DFT results

| Compound | Space group | Case | Functional | Remark | Result |
|---|---|---|---|---|---|
| Mg₄Mo₃O₁₂ | #62 | - | r²SCAN+U shifted to the HSE06 gap | - | refractive index at 589 nm (along a) 2.15; refractive index at 589 nm (along b) 2.03; refractive index at 589 nm (along c) 2.14 |
| HfZrO4 | Pc | Ta on Hf's site next to Y on Zr's site, an ordered alloy | hybrid DFT (HSE06) | the host may rearrange around Y_Zr(+1) | binding energy (positive if they attract) (Fermi level at the host's own trapped hole's level) 0.06 eV |